DFT-r2SCAN gives Co2HfZr [P4/mmm, no. 123] a volume of the conventional unit cell of 64.84 Å³ and a number of atoms in the cell of 4.
r2SCAN+rVV10 predicts that rock-salt zirconium monocarbide has a unit-cell volume of 104.0 Å³ and a number of atoms in the cell of 8.
DFT-r2SCAN gives Cd3In2MnRh6 [Cmmm, no. 65] a unit-cell volume (24 atoms) of 385.8 Å³.
DFT-r2SCAN gives Cd3O8Zn5 [P3m1, no. 156] a cell volume of 213.6 Å³ and a number of atoms in the cell of 16.
DFT-PBEsol predicts that MgSnO3 [Cm] has a volume of the unit cell (Z = 4) of 221.8 Å³.
DFT-r2SCAN gives AlBa4Mg [P4/mmm, no. 123] a volume of the unit cell (6 atoms) of 287.5 Å³ and a volume per atom of 47.92 Å³.
PET-OMat-S (machine-learned potential) predicts that Ag3SbTe4 [Pm-3m, no. 221] has a cell volume V of 214.1 Å³ and a number of formula units Z of 1.
r2SCAN+rVV10 gives berlinite (aluminum orthophosphate) a cell volume of 225.9 Å³, a number of formula units Z of 3 and a volume per atom of 12.55 Å³.
DFT-HSE06 predicts that AsBaO6Rh [P312, no. 149] has a conventional cell volume (9 atoms) of 127.2 Å³ and a volume per atom of 14.13 Å³.
DFT-PBEsol predicts that In6AlGa3P10 [Pm] has a unit-cell volume of 465.2 Å³ and a number of atoms in the cell of 20.
DFT-r2SCAN gives BiO3Ru [Cc, no. 9] a volume of the unit cell of 247.0 Å³ and a number of formula units Z of 4.
DFT-PBEsol predicts that zinc-blende ZnTe has a unit cell volume (Z = 4) of 223.4 Å³.
vdW-DF2 gives Ba2I6RbTl [R3, no. 146] a volume of the unit cell (hexagonal axes, Z = 3) of 1704 Å³.
DFT-PBEsol predicts that reidite (ZrSiO4) [I41/a] has a unit cell volume of 235.0 Å³ and a number of atoms in the cell of 24.
DFT-r2SCAN predicts that La2O5Zr [Pnma, no. 62] has a cell volume V (32 atoms) of 528.3 Å³.
DFT-HSE06 gives Ge3Sc5 [P63/mcm, no. 193] a volume of the conventional unit cell (16 atoms) of 321.2 Å³ and a volume per atom of 20.08 Å³.
DFT-r2SCAN gives CsSnI3 [Pnma] a conventional cell volume of 945.6 Å³ and a number of formula units Z of 4.
DFT-PBEsol predicts that BaCaO6Ti2 [P4/mmm, no. 123] has a cell volume V of 119.1 Å³ and a number of formula units Z of 1.
PET-OMat-S (machine-learned potential) gives AgAu2In2Ni [P-4m2, no. 115] a unit-cell volume of 127.1 Å³ and a number of formula units Z of 1.
HISS predicts that In2LaPdSi [Imm2, no. 44] has a unit cell volume (Z = 2) of 219.4 Å³.
DFT-PBEsol gives LaMnO3 [R-3] (remark: not the ground state) a volume of the conventional unit cell (hexagonal axes) of 347.7 Å³, a number of atoms in the cell of 30 and a volume per atom of 11.59 Å³.
DFT-PBEsol predicts that B2 ScRu [Pm-3m] has a conventional cell volume (Z = 1) of 31.76 Å³.
DFT-r2SCAN predicts that BBe4N8PSi2 [P1, no. 1] has a cell volume V of 125.0 Å³, a number of formula units Z of 1 and a volume per atom of 7.810 Å³.
r2SCAN+rVV10 predicts that CsTe4Y3 [R-3m, no. 166] has a volume of the unit cell (hexagonal axes, Z = 3) of 805.4 Å³.